Formula & Symmetry & System & Functional & Result \\
\hline
orthorhombic F$_{5}$Li$_{4}$Na & Cmc2$_{1}$ & - & r2SCAN, harmonic & r2SCAN vibrational entropy at 298 K 198 J/(mol K); r2SCAN maximum zone-center phonon frequency without the nonanalytic correction 599 1/cm; frequency of the leading phonon instability in r²SCAN (negative, 0 if no mode is unstable) 0 1/cm; minimum optical phonon frequency at q = 0 (r2SCAN, imaginary given as negative) 102 1/cm; average phonon frequency ⟨ω⟩ calculated with r2SCAN 330 1/cm; zero-point vibrational energy (ZPVE) from the r2SCAN meta-GGA 61.4 meV atom⁻¹ \\
monoclinic Al$_{2}$Pd$_{8}$Pt & C2/m & - & r2SCAN meta-GGA & E above hull 25 meV atom⁻¹; cohesive energy 4.63 eV atom⁻¹; DOS at E$_{F}$ 0.58 per eV per atom; bare Sommerfeld coefficient 15.0 mJ/(mol K²); D$_{calc}$ 11.33 g cm⁻³; DFT+SOC formation energy -0.480 eV atom⁻¹ \\
BaLa3Ru & C2/m & - & r2SCAN meta-GGA & E above hull 77 meV atom⁻¹; cohesive energy 4.17 eV atom⁻¹; DOS at E$_{F}$ 1.23 per eV per atom; bare Sommerfeld coefficient 14.45 mJ/(mol K²); D$_{calc}$ 5.53 g cm⁻³ \\
orthorhombic In$_{2}$Ru & Fddd & - & DFT (PBEsol) & wavenumber of the lowest-lying optical phonon at the Brillouin zone centre (negative if imaginary) 42.83 1/cm; coefficient of linear expansion at 300 K averaged over the three principal axes 12.39 ppm/K; Grüneisen constant γ at 300 K 2.194; heat capacity at constant pressure (300 K) 73.98 J/(mol K); entropy at 298.15 K 113.46 J/(mol K) \\
orthorhombic BiIrMg$_{2}$O$_{8}$ & Cmmm & - & r2SCAN meta-GGA & C$_{v}$(50 K) 30 J/(mol K); C$_{v}$(100 K) 83 J/(mol K); C$_{v}$(200 K) 172 J/(mol K); C$_{v}$(298 K) 222 J/(mol K); C$_{v}$(600 K) 275 J/(mol K); C$_{v}$(1000 K) 290 J/(mol K) \\
ZrRuIrZn & Pmmm & - & r2SCAN meta-GGA & E above hull 57 meV atom⁻¹; cohesive energy 5.70 eV atom⁻¹; DOS at E$_{F}$ 0.57 per eV per atom; bare Sommerfeld coefficient 5.40 mJ/(mol K²); D$_{calc}$ 12.17 g cm⁻³; DFT+SOC formation energy -0.543 eV atom⁻¹ \\
cubic GdRh & Pm$\bar{3}$m & - & r2SCAN meta-GGA & E above hull 0.0 meV atom⁻¹; cohesive energy 5.51 eV atom⁻¹; DOS at E$_{F}$ 0.41 per eV per atom; bare Sommerfeld coefficient 1.92 mJ/(mol K²); D$_{calc}$ 10.55 g cm⁻³ \\
cubic RhTeZn & F$\bar{4}$3m & under biaxial strain of -2.4% in the (110) plane & PBEsol+DMFT & linear specific heat coefficient γ 3.357 mJ/(mol K²) \\
rhombohedral As$_{2}$Cs$_{5}$Ga & R$\bar{3}$m & - & r2SCAN+rVV10 & E above hull 139 meV atom⁻¹; cohesive energy 2.02 eV atom⁻¹; DOS at E$_{F}$ 0.36 per eV per atom; bare Sommerfeld coefficient 6.72 mJ/(mol K²); D$_{calc}$ 2.73 g cm⁻³ \\
Mg2Ir2Si & C2/c & - & r2SCAN meta-GGA & E above hull 0.0 meV atom⁻¹; cohesive energy 5.10 eV atom⁻¹; DOS at E$_{F}$ 0.18 per eV per atom; bare Sommerfeld coefficient 2.10 mJ/(mol K²); D$_{calc}$ 8.92 g cm⁻³; DFT+SOC formation energy -0.618 eV atom⁻¹ \\
monoclinic Bi$_{2}$NiO$_{8}$Pt & P2/m & - & r2SCAN+U & E above hull 63 meV atom⁻¹; DOS at E$_{F}$ 0.02 per eV per atom; bare Sommerfeld coefficient 0.6 mJ/(mol K²); D$_{calc}$ 9.13 g cm⁻³; DFT+SOC formation energy -0.891 eV atom⁻¹ \\
monoclinic Al$_{14}$Cu$_{3}$Se$_{24}$ & Cm & - & r2SCAN meta-GGA & E above hull 70 meV atom⁻¹; cohesive energy 3.82 eV atom⁻¹; DOS at E$_{F}$ 0.23 per eV per atom; bare Sommerfeld coefficient 22.6 mJ/(mol K²); D$_{calc}$ 4.70 g cm⁻³ \\
tetragonal BCo$_{2}$LaSn$_{2}$ & P4/mmm & - & PBEsol+DMFT & linear specific heat coefficient γ 22.986 mJ/(mol K²) \\
trigonal S$_{2}$Sc$_{3}$Se & P$\bar{3}$m1 & - & r2SCAN, quasi-harmonic to first order, at constant pressure, with the electrons' part, if any & C$_{p}$(300 K) from r2SCAN 142.8 J/(mol K) \\
monoclinic AlNi$_{2}$ & C2/m & - & r2SCAN meta-GGA & E above hull 15 meV atom⁻¹; cohesive energy 4.80 eV atom⁻¹; DOS at E$_{F}$ 0.44 per eV per atom; bare Sommerfeld coefficient 3.12 mJ/(mol K²); D$_{calc}$ 7.11 g cm⁻³ \\
tetragonal As$_{4}$IrLa$_{2}$Ni$_{3}$ & P$\bar{4}$m2 & - & r2SCAN meta-GGA & cohesive energy 4.93 eV atom⁻¹; DOS at E$_{F}$ 0.35 per eV per atom; bare Sommerfeld coefficient 8.2 mJ/(mol K²); D$_{calc}$ 8.98 g cm⁻³; DFT+SOC formation energy -0.889 eV atom⁻¹ \\